Simulation summary

Formula & Symmetry & System & Method & Remark & Defect formation energy at mid-gap [eV] \\
\hline
monoclinic CuSrSbOSe2 & No. 11 & nitrogen atom occupying an oxygen lattice site, growth conditions most conducive to defect formation & r2SCAN with HSE06 band edges & - & 2.57 \\
monoclinic GaZnCuSe3 & No. 8 & zinc vacancy, growth conditions most conducive to defect formation & r2SCAN with HSE06 band edges & further charges may be stable & 0.32 \\
monoclinic Ir3Si5 & No. 14 & nitrogen atom occupying a silicon lattice site, at (0.45, 0.22, 0.31), Wyckoff 4e, for the growth condition that minimizes the defect's E_f & r2SCAN with HSE06 band edges & - & 4.95 \\
kesterite CZTSe & - & zinc-on-copper antisite, Wyckoff position 2a at (0, 0, 0), chemical potentials most favourable to the defect & r2SCAN with HSE06 band edges & - & 0.27 \\
WO3 & Pbcn & O vacancy, site 8d at 0.22 0.49 0.01, in the growth that favours it most & r2SCAN with HSE06 band edges & further charges may be stable & -1.37 \\
chalcopyrite copper gallium diselenide & No. 122 & gallium self-interstitial, growth conditions most conducive to defect formation & r2SCAN with HSE06 band edges & - & 2.65 \\
orthorhombic BeHgS2 & No. 33 & lithium atom occupying a beryllium lattice site, growth conditions most conducive to defect formation & r2SCAN with HSE06 band edges & further charges may be stable & 0.24 \\
monoclinic Dy2O3 & C2/m & Mg on Dy's site, site 4i at 0.47 0 0.19, in the growth that favours it most & r2SCAN with HSE06 band edges & - & -0.06 \\
monoclinic CuYTeS & No. 14 & fluorine atom occupying a sulfur lattice site, growth conditions most conducive to defect formation & r2SCAN with HSE06 band edges & - & 1.63 \\
GaAlN2 & P3m1 & C on N's site, site 1b at 1/3 2/3 0.87, in the growth that favours it most & r2SCAN with HSE06 band edges & - & 2.23 \\
NaPrTe2 & Fd-3m & N on Te's site, in the growth that favours it most & r2SCAN+rVV10 with HSE06 band edges & - & 1.34 \\
hexagonal TaLiO2 & No. 194 & lithium vacancy, growth conditions most conducive to defect formation & r2SCAN with HSE06 band edges & - & -0.50 \\